Simulation summary

According to r2SCAN, Gd₂SbO₂ in I4/mmm has a unit cell volume (Z = 2) of 202.5 Å³.

At the PET-MAD-S 1.6 (machine-learned potential) level, intermetallic AuCuAl₂ in P2₁/m shows a unit cell volume (Z = 2) of 124.5 Å³ and a volume per atom of 15.56 Å³.

According to PET-OMAD-S (machine-learned potential), rock-salt KF has a unit cell volume of 149.7 Å³ and a number of atoms in the cell of 8.

According to PBEsol, intermetallic YNi₂Cd in P6₃/mmc has a unit cell volume of 135.3 Å³ and a number of atoms in the cell of 8.

At the r²SCAN+rVV10 level, Ba₄Ti₂O₉ in Pmma shows a unit cell volume of 450.9 Å³ and a number of formula units Z of 2.

According to EAM (force field), intermetallic CoPtNi₂ in R3̄m has a unit cell volume (hexagonal axes) of 142.6 Å³, a number of atoms in the cell of 12 and a volume per atom of 11.88 Å³.

According to PBEsol, La₂Pd₂PBiO₂ in P4mm has a unit cell volume of 152.5 Å³ and a number of atoms in the cell of 8.

According to r²SCAN+rVV10, RbTlSb2Te4 in P2/m has a unit cell volume (Z = 1) of 281.5 Å³.

At the HSE06 level, CaTiNb₂O₈ (calcium titanium niobium oxide) in I4̄m2 shows a unit cell volume (24 atoms) of 310.5 Å³ and a volume per atom of 12.94 Å³.

According to PET-MAD-S 1.6 (machine-learned potential), Cs₃GaF₆ (cesium gallium fluoride) in R3̄ has a unit cell volume (hexagonal axes) of 619.9 Å³ and a number of atoms in the cell of 30.

According to r²SCAN+rVV10, PbBi₈Se (lead bismuth selenide) in Imm2 has a unit cell volume of 683.4 Å³ and a number of formula units Z of 2.

At the r²SCAN+rVV10 level, SrPbCu₄O₄ (strontium lead copper oxide) in I4̄m2 shows a unit cell volume of 290.3 Å³ and a number of atoms in the cell of 20.